| Compound | Symmetry | Case | Functional | Computed direct gap Eg,dir [eV] |
|---|---|---|---|---|
| CuGa3P2S2 | P-4m2 | in the unit cell of CuIn3P2S2 | HSE12 | 1.297 |
| Na2HgBr4 | Cmmm | - | DFT-r2SCAN | 2.301 |
| Ba3SrGe2S8 | Pm | in the unit cell of Ba3SrGe2Se8 | DFT-PBEsol | 2.334 |
| Al2PSb | R3m | - | DFT-PBEsol | 0.475 |